At the r2SCAN level, ordered ZnSe0.875S0.125 (space group #216) shows an EFG tensor eigenvalue Vzz for S of 0.00 ×10²¹ V/m².

At the r2SCAN level, Sr3Ag4Al4 (space group I-43m) shows an EFG tensor eigenvalue Vzz for Al of -0.40 ×10²¹ V/m², an EFG asymmetry (Al) of 0.00, an absolute value of the nuclear quadrupole coupling constant of aluminum of 1.40 MHz and a highest pure quadrupole resonance frequency of aluminum of 0.421 MHz.

At the r2SCAN level, Ga3Rh4Ca2Ge (space group #115) shows an EFG tensor eigenvalue Vzz for Ca of 0.24 ×10²¹ V/m², an EFG asymmetry (Ca) of 0.43, an absolute value of the nuclear quadrupole coupling constant of calcium of 0.236 MHz, a highest pure quadrupole resonance frequency of calcium of 0.050 MHz, an EFG tensor eigenvalue Vzz for Ge of -2.67 ×10²¹ V/m² and an EFG asymmetry (Ge) of 0.00.

At the r2SCAN level, CaAgBiF6 (space group P42nm) shows an EFG tensor eigenvalue Vzz for Bi of 10.8 ×10²¹ V/m², an EFG asymmetry (Bi) of 0.63, an absolute value of the nuclear quadrupole coupling constant of bismuth of 110 MHz and a highest pure quadrupole resonance frequency of bismuth of 17.7 MHz.

According to r²SCAN+rVV10, InBeNaBr4 (space group #11) has an EFG tensor eigenvalue Vzz for Na of 0.42 ×10²¹ V/m², an EFG asymmetry (Na) of 0.60, an absolute value of the nuclear quadrupole coupling constant of sodium of 1.05 MHz, a highest pure quadrupole resonance frequency of sodium of 0.555 MHz, an EFG tensor eigenvalue Vzz for Be of 0.032 ×10²¹ V/m² and an EFG asymmetry (Be) of 0.88.

At the r2SCAN level, In2Pt3Sc2 (space group #12) shows an EFG tensor eigenvalue Vzz for Sc of -2.52 ×10²¹ V/m², an EFG asymmetry (Sc) of 0.30, an absolute value of the nuclear quadrupole coupling constant of scandium of 13.4 MHz, a highest pure quadrupole resonance frequency of scandium of 2.84 MHz, an EFG tensor eigenvalue Vzz for In of 10.5 ×10²¹ V/m² and an EFG asymmetry (In) of 0.44.

At the r²SCAN+rVV10 level, Cs2Tl2CaCl6 (space group C2/m) shows an EFG tensor eigenvalue Vzz for Cs of -5.77 ×10²¹ V/m², an EFG asymmetry (Cs) of 0.94, an absolute value of the nuclear quadrupole coupling constant of cesium of 0.478 MHz, a highest pure quadrupole resonance frequency of cesium of 0.093 MHz, an EFG tensor eigenvalue Vzz for Tl of 7.85 ×10²¹ V/m² and an EFG asymmetry (Tl) of 0.16.

According to r²SCAN+U+rVV10, Fe2KBr8 (space group #12) has an EFG tensor eigenvalue Vzz for K of -1.34 ×10²¹ V/m², an EFG asymmetry (K) of 0.08, an absolute value of the nuclear quadrupole coupling constant of potassium of 1.96 MHz, a highest pure quadrupole resonance frequency of potassium of 0.981 MHz, an EFG tensor eigenvalue Vzz for Fe of 4.69 ×10²¹ V/m² and an EFG asymmetry (Fe) of 0.14.

According to r2SCAN, SnLa2O2 (space group #139) has an EFG tensor eigenvalue Vzz for O of 0.74 ×10²¹ V/m², an EFG asymmetry (O) of 0.00, an absolute value of the nuclear quadrupole coupling constant of oxygen of 0.458 MHz and a highest pure quadrupole resonance frequency of oxygen of 0.137 MHz.

According to r2SCAN, Cu7Ag (space group Cmmm) has an EFG tensor eigenvalue Vzz for Ag of 0.84 ×10²¹ V/m² and an EFG asymmetry (Ag) of 0.32.

According to r2SCAN, Zn6MgY2 (space group #164) has an EFG tensor eigenvalue Vzz for Y of 0.49 ×10²¹ V/m², an EFG asymmetry (Y) of 0.00, an EFG tensor eigenvalue Vzz for Mg of 0.59 ×10²¹ V/m², an EFG asymmetry (Mg) of 0.00, an absolute value of the nuclear quadrupole coupling constant of magnesium of 2.85 MHz and a highest pure quadrupole resonance frequency of magnesium of 0.854 MHz.

At the r2SCAN level, Ca3Au3Sn (space group C2/m) shows an EFG tensor eigenvalue Vzz for Sn of 12.3 ×10²¹ V/m² and an EFG asymmetry (Sn) of 0.12.

At the r²SCAN+rVV10 level, C2H8I3N (space group #56) shows an EFG tensor eigenvalue Vzz for C of 4.20 ×10²¹ V/m², an EFG asymmetry (C) of 0.01, an EFG tensor eigenvalue Vzz for N of 1.34 ×10²¹ V/m², an EFG asymmetry (N) of 0.84, an absolute value of the nuclear quadrupole coupling constant of nitrogen of 0.662 MHz and a highest pure quadrupole resonance frequency of nitrogen of 0.636 MHz.

According to r²SCAN+rVV10, K4Ac3NpTe8 (space group R-3m) has an EFG tensor eigenvalue Vzz for Ac of 5.40 ×10²¹ V/m² and an EFG asymmetry (Ac) of 0.38.

According to r2SCAN, TcHg2F6 (space group #2) has an EFG tensor eigenvalue Vzz for Tc of 7.84 ×10²¹ V/m², an EFG asymmetry (Tc) of 0.46, an absolute value of the nuclear quadrupole coupling constant of technetium of 24.5 MHz and a highest pure quadrupole resonance frequency of technetium of 4.01 MHz.

At the r²SCAN+U level, LiV2(PO4)(P2O7) (space group C2) shows an EFG tensor eigenvalue Vzz for Li of 0.133 ×10²¹ V/m², an EFG asymmetry (Li) of 0.88, an absolute value of the nuclear quadrupole coupling constant of lithium of 0.129 MHz and a highest pure quadrupole resonance frequency of lithium of 0.072 MHz.